Computed values

DFT (r2SCAN) gives hexagonal TiCoAl (No. 194) an E_above_hull of 77 meV per atom, a cohesive energy (E_coh) of 4.81 eV/atom, a DOS at the Fermi level of 0.12 per eV per atom, a band-structure Sommerfeld coefficient γ_band of 0.84 mJ/(mol K²) and a crystallographic density Dx of 5.39 g cm⁻³.

DFT (r2SCAN) predicts that monoclinic Sr2Ga2Al (No. 12) has an E_above_hull of 38 meV per atom, a cohesive energy (E_coh) of 3.01 eV/atom, a DOS at the Fermi level of 0.48 per eV per atom, a band-structure Sommerfeld coefficient γ_band of 5.65 mJ/(mol K²) and a crystallographic density Dx of 4.00 g cm⁻³.

DFT (r2SCAN) predicts that rhombohedral Sr2Mg3Zn (No. 166) has an E_above_hull of 41 meV per atom, a cohesive energy (E_coh) of 1.80 eV/atom, a DOS at the Fermi level of 0.75 per eV per atom, a band-structure Sommerfeld coefficient γ_band of 10.62 mJ/(mol K²) and a crystallographic density Dx of 3.00 g cm⁻³.

DFT (r2SCAN) predicts that tetragonal Ca2MgZn3Al4 (No. 115) has an E_above_hull of 58 meV per atom, a cohesive energy (E_coh) of 2.72 eV/atom, a DOS at the Fermi level of 0.37 per eV per atom, a band-structure Sommerfeld coefficient γ_band of 8.7 mJ/(mol K²) and a crystallographic density Dx of 3.37 g cm⁻³.

r2SCAN+rVV10 predicts that tetragonal Cs3Ru2OCl10 (No. 139) has an E_above_hull of 17 meV per atom, a cohesive energy (E_coh) of 3.46 eV/atom, a DOS at the Fermi level of 0.48 per eV per atom, a band-structure Sommerfeld coefficient γ_band of 18.2 mJ/(mol K²) and a crystallographic density Dx of 3.48 g cm⁻³.

r2SCAN+rVV10 gives hexagonal KLa2S3 (No. 194) an E_above_hull of 27 meV per atom, a cohesive energy (E_coh) of 5.37 eV/atom, a DOS at the Fermi level of 0.29 per eV per atom, a band-structure Sommerfeld coefficient γ_band of 4.08 mJ/(mol K²) and a crystallographic density Dx of 4.17 g cm⁻³.

DFT (r2SCAN) gives tetragonal Ca4LaAg5 (No. 123) an E_above_hull of 30 meV per atom, a cohesive energy (E_coh) of 2.94 eV/atom, a DOS at the Fermi level of 0.80 per eV per atom, a band-structure Sommerfeld coefficient γ_band of 18.9 mJ/(mol K²) and a crystallographic density Dx of 5.45 g cm⁻³.

DFT (r2SCAN) predicts that La3Ta2N6 (I4/mmm) has an E_above_hull of 0.0 meV per atom, a cohesive energy (E_coh) of 6.77 eV/atom, a DOS at the Fermi level of 0.16 per eV per atom, a band-structure Sommerfeld coefficient γ_band of 4.2 mJ/(mol K²), a crystallographic density Dx of 8.57 g cm⁻³ and a ΔHf (incl. SOC) of -1.642 eV/atom.